Computed values

compound  symmetry  method  remark  result
Fe2Zn3  I4/mmm, #139  DFT-r2SCAN  -  unit cell volume (Z = 2) 128.5 Å³; volume per atom 12.85 Å³
MgSnSb2  Ima2  DFT-PBEsol  -  conventional cell volume (16 atoms) 429.5 Å³
SiO2  Cc, #9  MACE-MPA-0 (machine-learned potential)  -  unit cell volume (Z = 8) 379.9 Å³; volume per atom 15.83 Å³
Cu14ZnSi  Amm2, #38  DFT-r2SCAN  -  cell volume 371.5 Å³; number of atoms in the cell 32
BaAgGa3  I-4m2, #119  TM  -  unit cell volume 219.7 Å³; number of atoms in the cell 10; volume per atom 21.97 Å³
Ni5Au  P4/mmm, #123  DFT-HSE06  doubtful  unit-cell volume 74.70 Å³; number of formula units Z 1
MgBeGe2As3P  P1, #1  DFT-r2SCAN  -  volume of the unit cell (8 atoms) 172.3 Å³; volume per atom 21.53 Å³
Zr8AlGa  P4/m, #83  DFT (LDA)  -  volume of the unit cell 201.3 Å³; number of atoms in the cell 10
PtO2  Pbcn, #60  HSE06+D3  -  conventional cell volume (Z = 4) 124.3 Å³
Rb3Co2O4  Cmcm, #63  PBE+U  -  volume of the unit cell (Z = 4) 669.2 Å³
Rh7Ag  Fm-3m, #225  r2SCAN+rVV10  -  conventional cell volume (32 atoms) 446.5 Å³
Mg3Sn3S4Se2  P3m1, #156  DFT (LDA)  -  unit cell volume (Z = 1) 250.4 Å³
ZrGa2-type TiAl2  -  DFT-PBEsol  -  unit cell volume 186.8 Å³; number of formula units Z 4
epsilon-FeSi-type NiSi  -  DFT (LDA)  -  unit cell volume 86.57 Å³; number of atoms in the cell 8; volume per atom 10.82 Å³
GeSi3O8  Cmmm, #65  TPSS  -  unit cell volume 200.4 Å³; number of formula units Z 2
Rh2BeZn  P4/mmm, #123  DFT-r2SCAN  -  cell volume V 47.88 Å³; number of atoms in the cell 4; volume per atom 11.97 Å³
Ta2Se5  Pmmn, #59  r2SCAN+D3(BJ)  -  volume of the conventional unit cell (Z = 2) 447.0 Å³
ZnV2O4  P1, #1  r2SCAN+U  -  volume of the unit cell (42 atoms) 447.7 Å³
HoRh3B2  P6/mmm  DFT-r2SCAN  -  volume of the unit cell (Z = 1) 77.88 Å³
AuCuSnBi  P3m1, #156  PW91  -  unit cell volume (4 atoms) 91.98 Å³; volume per atom 22.99 Å³
Cs2CaICl3  Immm, #71  PET-MAD-S 1.6 (machine-learned potential)  -  unit cell volume 575.4 Å³; number of atoms in the cell 14
pyrite-type PdS2  -  PET-OMat-S (machine-learned potential)  -  conventional cell volume 210.7 Å³; number of formula units Z 4
Pb4SnSe5  R-3m, #166  DFT-r2SCAN  -  unit cell volume (hexagonal axes) 871.5 Å³; number of formula units Z 3
emplectite (BiCuS2)  -  r2SCAN+rVV10  -  unit cell volume (Z = 4) 345.3 Å³